Computed values

Within r²SCAN, hexagonal CrAs [P6₃/mmc] is found to have a plasma frequency of 3.00 eV, a rms Fermi velocity of 4.33 ×10⁵ m/s, a resistivity times mean free path of 31.5 ×10⁻¹⁶ Ω m², a lowest plasma frequency of 2.71 eV, a highest plasma frequency of 3.50 eV and a resistivity times mean free path along best axis of 22.6 ×10⁻¹⁶ Ω m². Within SevenNet-l3i5 (machine-learned potential), trigonal PbCo₂F₆ [P-31m] (remark: without LO-TO splitting) is found to have a highest zone-center phonon of 386 cm⁻¹. Within GGA-PBEsol, Ru3As7P5 [P1] (remark: doubtful) is found to have a mean electronic relative permittivity of 20.81 and a long-wavelength refractive index (mean over directions) of 4.562. triclinic Al₂Ti₄O₁₁ [P-1] was studied in r²SCAN+D3(BJ), where its static dielectric constant equals 11.6.